* CdCsAsCl₆ (space group P312, no. 149): r2SCAN+rVV10 shifted to the HSE06 gap refractive index at long wavelengths 1.85, electronic permittivity 3.43, refractive index at 589 nm 1.91, birefringence at long wavelengths 0.009, birefringence at 589 nm 0.013, Abbe number 19
* CuFrBr₃ (space group I4/mmm, no. 139): r2SCAN+rVV10 shifted to the HSE06 gap refractive index at long wavelengths 4.58, electronic permittivity 21.0, refractive index at 589 nm 1.16, birefringence at long wavelengths 3.200, birefringence at 589 nm 1.079, onset of direct absorption at 1 per μm 0.49 eV
* YAgRbBr₅ (space group C2/c, no. 15): r2SCAN+rVV10 shifted to the HSE06 gap refractive index at long wavelengths 1.82, electronic permittivity 3.32, refractive index at 589 nm 1.87, birefringence at long wavelengths 0.029, birefringence at 589 nm 0.035, Abbe number 26
* MgRu2O8 (space group P1): r2SCAN+rVV10 shifted to the HSE06 gap refractive index at long wavelengths 3.20, electronic permittivity 10.2, refractive index at 589 nm 2.18, birefringence at long wavelengths 1.570, birefringence at 589 nm 0.454, onset of direct absorption at 1 per μm 0.63 eV
* BaBOF3 (space group P21/c): r2SCAN shifted to the HSE06 gap refractive index at long wavelengths 1.55, electronic permittivity 2.39, refractive index at 589 nm 1.55, birefringence at long wavelengths 0.008, birefringence at 589 nm 0.008, Abbe number 100
* Na3PtGa3O8 (space group R-3m): r2SCAN shifted to the HSE06 gap refractive index at long wavelengths 1.90, electronic permittivity 3.62, refractive index at 589 nm 1.94, birefringence at long wavelengths 0.148, birefringence at 589 nm 0.162, Abbe number 36
* WCl5 (space group C2/m): r2SCAN+U+rVV10 shifted to the HSE06 gap refractive index at long wavelengths 2.22, electronic permittivity 4.94, refractive index at 589 nm 2.32, birefringence at long wavelengths 0.127, birefringence at 589 nm 0.192, onset of direct absorption at 1 per μm 1.56 eV
* Tl2PbHfSe4 (space group C2/c): r2SCAN+rVV10 shifted to the HSE06 gap refractive index at long wavelengths 3.18, electronic permittivity 10.1, refractive index at 589 nm 3.76, birefringence at long wavelengths 0.094, birefringence at 589 nm 0.187, onset of direct absorption at 1 per μm 2.24 eV